NdNiIn (P-62m) by DFT-r2SCAN -> energy above hull 4 meV/atom, states at Fermi level 0.95 per eV per atom, unenhanced Sommerfeld coefficient 6.75 mJ/(mol K²), density 8.23 g/cm³
Sr6Ge2ON (Fm-3m) by r²SCAN+rVV10 -> energy above hull 6 meV/atom, cohesive energy 3.93 eV/atom, states at Fermi level 0.53 per eV per atom, unenhanced Sommerfeld coefficient 12.6 mJ/(mol K²), density 4.47 g/cm³
lanthanum vanadium silicide La2V3Si4 (P21/c, monoclinic) by DFT-r2SCAN -> energy above hull 197 meV/atom, cohesive energy 5.01 eV/atom, states at Fermi level 0.41 per eV per atom, unenhanced Sommerfeld coefficient 8.73 mJ/(mol K²), density 5.45 g/cm³
beryllium zirconium iodide BeZr6I12 (R-3, rhombohedral), element: Be by a learned potential, harmonic, on a structure that the potential relaxed and DFT didn't -> ratio of the lowest phonon gap's upper edge to its lower (1 if there is no gap) by a learned potential 1.06, zero-point energy by a learned potential 26.5 meV per atom, vibrational entropy at 298 K by a learned potential 787 J/(mol K), mean frequency of Be's vibrations by a learned potential 603 cm⁻¹, root-mean-square displacement of Be along one axis at 298 K by a learned potential 0.098 Å
YSi (yttrium monosilicide) (Pnma, orthorhombic) by r²SCAN, harmonic -> ratio of the lowest phonon gap's upper edge to its lower (1 if there is no gap) by r2SCAN 1.24, zero-point energy by r2SCAN 38.8 meV per atom, vibrational entropy at 298 K by r2SCAN 55.6 J/(mol K)
MgPd8As2 (Cm) by DFT-r2SCAN -> energy above hull 58 meV/atom, cohesive energy 4.07 eV/atom, states at Fermi level 0.38 per eV per atom, unenhanced Sommerfeld coefficient 9.8 mJ/(mol K²), density 9.95 g/cm³
ytterbium manganese oxide YbMnO4 (I41/amd, tetragonal) by r²SCAN+U -> energy above hull 182 meV/atom, states at Fermi level 0.26 per eV per atom, unenhanced Sommerfeld coefficient 3.72 mJ/(mol K²), density 6.39 g/cm³, formation energy with spin-orbit coupling -2.312 eV/atom
Y-Mg compound Y4Mg3 (I4/mmm, tetragonal) by DFT-r2SCAN -> energy above hull 48 meV/atom, cohesive energy 3.14 eV/atom, states at Fermi level 0.64 per eV per atom, unenhanced Sommerfeld coefficient 10.64 mJ/(mol K²), density 3.50 g/cm³
strontium zinc sulfide SrZnS2 (Pnma, orthorhombic) by PET-MAD, harmonic, at constant volume, on a structure that the potential relaxed and DFT didn't -> harmonic heat capacity at 298 K by a learned potential 93.2 J/(mol K)
vanadium tin selenide VSn2Se6 (P-31m, trigonal) by PBEsol+DMFT (remark: not the ground state) -> electronic heat capacity coefficient γ 12.672 mJ/(mol K²)
LaRhSi (P213), (001) surface, 9.5 Å film by PBEsol+DMFT -> electronic heat capacity coefficient γ 4.566 mJ/(mol K²)
pyrochlore calcium pyrotantalate (Ca2Ta2O7) by r²SCAN, harmonic, at constant volume -> harmonic heat capacity at 298 K by r2SCAN 214 J/(mol K)
PuSb2 (plutonium diantimonide) (Cmce, orthorhombic) by r²SCAN+rVV10 -> cohesive energy 3.81 eV/atom, states at Fermi level 0.46 per eV per atom, unenhanced Sommerfeld coefficient 3.27 mJ/(mol K²), density 9.71 g/cm³, formation energy with spin-orbit coupling -0.710 eV/atom
La-Rh-Ga compound La3Rh3Ga2 (Cmcm, orthorhombic) by DFT-r2SCAN -> energy above hull 44 meV/atom, cohesive energy 5.04 eV/atom, states at Fermi level 0.48 per eV per atom, unenhanced Sommerfeld coefficient 8.96 mJ/(mol K²), density 8.09 g/cm³
WC-type NbN (P-6m2), +4.5% shear strain between [0001] and [11-20] by PBEsol+DMFT -> electronic heat capacity coefficient γ 0.292 mJ/(mol K²) [observed: unstrained NbN (phase not stated): Sommerfeld coefficient = 2.6 mJ/(mol K²) (low-temperature specific heat)]
molybdenum chromium boride Mo2CrB2 (Immm, orthorhombic) by DFT-r2SCAN -> energy above hull 50 meV/atom, cohesive energy 5.80 eV/atom, states at Fermi level 0.57 per eV per atom, unenhanced Sommerfeld coefficient 6.70 mJ/(mol K²), density 8.38 g/cm³
Ni-In-Ga compound Ni9InGa2 (P4/mmm, tetragonal) by DFT-r2SCAN -> energy above hull 28 meV/atom, cohesive energy 4.36 eV/atom, states at Fermi level 0.57 per eV per atom, unenhanced Sommerfeld coefficient 16.1 mJ/(mol K²), density 9.33 g/cm³
Sc-Co-Pt compound Sc2CoPt (P4/mmm, tetragonal) by DFT-r2SCAN -> energy above hull 0.0 meV/atom, cohesive energy 5.47 eV/atom, states at Fermi level 0.35 per eV per atom, unenhanced Sommerfeld coefficient 3.28 mJ/(mol K²), density 8.49 g/cm³, formation energy with spin-orbit coupling -0.846 eV/atom
Nb-W-Au compound NbWAu8 (P4/m, tetragonal) by PBEsol+DMFT -> electronic heat capacity coefficient γ 32.60 mJ/(mol K²)
titanium vanadium silicide Ti3V2Si3 (P63/mcm, hexagonal) by PBEsol, quasi-harmonic to first order, at constant pressure, with the electrons' part, if any -> heat capacity at constant pressure at 300 K by PBEsol 176.8 J/(mol K)
palladium gold silicide Pd6Au2Si (Amm2, orthorhombic) by DFT-r2SCAN -> energy above hull 42 meV/atom, cohesive energy 4.29 eV/atom, states at Fermi level 0.37 per eV per atom, unenhanced Sommerfeld coefficient 7.83 mJ/(mol K²), density 12.67 g/cm³, formation energy with spin-orbit coupling -0.284 eV/atom
barium indium nitride BaInN (C2/m, monoclinic) by r²SCAN+rVV10 -> energy above hull 82 meV/atom, cohesive energy 3.85 eV/atom, states at Fermi level 0.26 per eV per atom, unenhanced Sommerfeld coefficient 1.83 mJ/(mol K²), density 5.55 g/cm³
LaZn2Ge2 (P4/nmm) by DFT-r2SCAN -> energy above hull 28 meV/atom, cohesive energy 3.44 eV/atom, states at Fermi level 0.25 per eV per atom, unenhanced Sommerfeld coefficient 2.90 mJ/(mol K²), density 6.93 g/cm³
delafossite RhAgO2 (R-3m, rhombohedral) by DFT-r2SCAN -> volume at 300 K 12.87 Å³/atom, density at 300 K 7.83 g/cm³, static bulk modulus 160 GPa, bulk modulus at 0 K 156 GPa, bulk modulus at 300 K 154 GPa, heat capacity at constant pressure at 300 K 77.6 J/(mol K)
Co-Ni compound Co3Ni2 (R-3m, rhombohedral) by DFT-r2SCAN -> energy above hull 31 meV/atom, cohesive energy 4.69 eV/atom, states at Fermi level 0.89 per eV per atom, unenhanced Sommerfeld coefficient 10.50 mJ/(mol K²), density 9.17 g/cm³
Co-Cu-Ni compound Co3CuNi4 (P2/m, monoclinic) by PBEsol+DMFT -> electronic heat capacity coefficient γ 163.12 mJ/(mol K²)
rhodium bismuth arsenide Rh3Bi2As (Cmc21, orthorhombic) by DFT-r2SCAN -> energy above hull 38 meV/atom, cohesive energy 4.29 eV/atom, states at Fermi level 0.51 per eV per atom, unenhanced Sommerfeld coefficient 7.20 mJ/(mol K²), density 11.61 g/cm³, formation energy with spin-orbit coupling -0.287 eV/atom
CsCl-type cobalt aluminide (CoAl) by PBEsol+DMFT -> electronic heat capacity coefficient γ 2.102 mJ/(mol K²)
Ni2TaTe2Se (P21/m, monoclinic) by r²SCAN+rVV10 -> energy above hull 18 meV/atom, cohesive energy 4.77 eV/atom, states at Fermi level 0.50 per eV per atom, unenhanced Sommerfeld coefficient 7.02 mJ/(mol K²), density 8.10 g/cm³, formation energy with spin-orbit coupling -0.452 eV/atom
amorphous Si oxynitride with 75% N by r²SCAN+rVV10 (remark: a learned potential made the glass) -> vibrational entropy at 300 K 1.26 k_B per atom, zero-point energy 111 meV/atom
La-Sc-Pd-Ga compound LaScPd2Ga2, (10-10) film, about 12 Å thick, with Al for the outermost Ga by PBEsol+DMFT -> electronic heat capacity coefficient γ 10.938 mJ/(mol K²)
InGe3N5 (Pm, monoclinic) by PET-MAD, harmonic, at constant volume, on a structure that the potential relaxed and DFT didn't -> harmonic heat capacity at 298 K by a learned potential 154.8 J/(mol K)